Simulation summary

Calculations on V3Co20B6 (Fm-3m) with r2SCAN yield a formation energy of -0.19 eV/atom.

Calculations on BaSr6Bi3Fe3O16 (I4mm) with r2SCAN+U yield a formation energy of -2.27 eV/atom.

With r2SCAN+rVV10, we obtain for Rb2PbZrSe4 (P2/m) a formation energy of -1.34 eV/atom.

Calculations on Ni2Au2In (Imma) with r2SCAN yield a formation energy of -0.05 eV/atom.

Calculations on Lu3Y3Ni2 (Amm2) with r2SCAN yield a formation energy of -0.19 eV/atom.

Calculations on Cs3RbPd2H4 (Amm2) with PET-MAD-S 1.6+D3(BJ) (machine-learned potential) yield a formation energy of -0.27 eV/atom.

Calculations on GdO (P3m1) with r2SCAN+rVV10 yield a formation energy of -3.08 eV/atom.

With HSE06, corrected for spin-orbit coupling, we obtain for Gd4GaSbS9 (Aea2) a formation energy of -1.71 eV/atom.

Calculations on InAlSb2 (P-4m2) with r2SCAN+rVV10 yield a formation energy of -0.21 eV/atom.

With r2SCAN, we obtain for Cu3Ag (C2/m) a formation energy of 0.07 eV/atom.

Calculations on Li2ZnW2O8 (P-1) with r2SCAN yield a formation energy of -2.29 eV/atom.

With LDA, we obtain for Laves phase CsBi2 (Fd-3m) a formation energy of -0.39 eV/atom.

With r2SCAN, we obtain for La6Ag3Zn (P2_1/m) a formation energy of -0.20 eV/atom.

Calculations on Li2Au2SeS (Amm2) (1/1 superlattice) with rSCAN (remark: doubtful: it includes the strain energy of another functional's geometry) yield a formation energy of -0.72 eV/atom.

With r2SCAN, we obtain for Cu5Au2Ga (I4/mmm) a formation energy of -0.06 eV/atom.

With r2SCAN+rVV10, we obtain for BaZnGeSe4 (Ama2) a formation energy of -1.11 eV/atom.

Calculations on LuNi4P2 (P4_2/mnm) with r2SCAN yield a formation energy of -0.86 eV/atom.

Calculations on Sr3Mn4Ge4 (I-43m) with r2SCAN yield a formation energy of -0.47 eV/atom.

Calculations on Ag2CdSnBr6 (R3) with PBEsol+D3(BJ) (remark: doubtful: it includes the strain energy of another functional's geometry) yield a formation energy of -0.77 eV/atom.

With r2SCAN, we obtain for CaAg2Ge2 (I4/mmm) a formation energy of -0.33 eV/atom.

With r2SCAN, we obtain for LaGa2Ge (P4/mmm) a formation energy of -0.47 eV/atom.

Calculations on PdTl2Br2Cl4 (I4/mmm) with LDA (remark: doubtful: it includes the strain energy of another functional's geometry) yield a formation energy of -0.82 eV/atom.

With SevenNet-0 (machine-learned potential), we obtain for Cu2Bi2O7 (C2/m) (remark: doubtful: it relaxed to a cell whose proportions differ from the given one's by over 8%) a formation energy of -0.55 eV/atom.

Calculations on NbBe12 (I4/mmm) with r2SCAN yield a formation energy of -0.16 eV/atom. Experiment gives it a formation enthalpy of -29.8 kcal/mol, or -0.0994 eV/atom (298 K).